Calculated properties

r²SCAN+rVV10 gives La3HfSb5 (P63/mcm, hexagonal) a unscreened plasma energy of free electrons of 3.11 eV, a least unscreened plasma energy over polarisations of 1.80 eV, a lowest plasmon of 14.56 eV, a sunlight absorbed by an opaque piece of 51 %, a daylight through a 10 nm film of 24 % and a width of hyperbolic range of 0.00 eV.
r2SCAN predicts that MgGa12 (Im-3, cubic) has a density of 6.07 g/cm³.
r²SCAN+rVV10 predicts that C7H14N4O3 (P-1, triclinic) has an energy above hull of 80 meV/atom, a cohesive energy of 4.51 eV/atom and a density of 1.49 g/cm³.
r²SCAN+rVV10 predicts that YCuSnTe3 (Pnma, orthorhombic) has a hole mass (along b) of 0.35 m_e, a hole mass (along c) of 0.78 m_e and a hole mass (along a) of 1.0 m_e.
r²SCAN+rVV10 gives 2H-lanthanum dibromide an elastic constant (C11) of 53.2 GPa, an elastic constant (C12) of 17.7 GPa, an elastic constant (C13) of 9.0 GPa, an elastic constant (C33) of 26.1 GPa and an elastic constant (C44) of 7.5 GPa.
r²SCAN+rVV10 gives a rhombohedral Ti8C5 (0001)/orthorhombic BaCO3 (001) junction a shortest distance across of 2.21 Å and an interface dipole of 5.02 eV.
r2SCAN predicts that SrAg2RuF8 (P2/m) has an energy above hull of 45 meV/atom, a cohesive energy of 4.01 eV/atom and a density of 5.20 g/cm³.
r2SCAN gives Ac5TlAl5 (P-6m2) an interband ε2 (0.5 eV) of 61, an interband ε2 (0.75 eV) of 52, an interband ε2 (1 eV) of 44, an interband ε2 (1.25 eV) of 41, an interband ε2 (1.5 eV) of 34 and an interband ε2 (2 eV) of 27.
r²SCAN+rVV10 predicts that the (010) face of Ba16CuZn3Ga4N16 (P-1, triclinic) has a surface energy of 0.77 J/m2.
r2SCAN gives La2Mg3Pd2 (C2/m, monoclinic) a states at the Fermi level per eV per atom of its element (La 5d) of 1.17, a states at the Fermi level per eV per atom of its element (La 4f) of 0.10 and a states at the Fermi level per eV per atom of its element (Pd 4d) of 0.13.
DD-RSH-CAM predicts that As replacing S in strontium trisulfide (Aea2, orthorhombic) (4a site at (0, 0, 0.46)) has a transition level above valence band (+1/0) of 0.17 eV, a transition level below conduction band (+1/0) of 2.50 eV, a transition level above valence band (0/-1) of 1.37 eV and a transition level below conduction band (0/-1) of 1.30 eV.
r²SCAN+rVV10 gives Sr4Bi3 (I-43d, cubic) a formation energy of -1.10 eV/atom.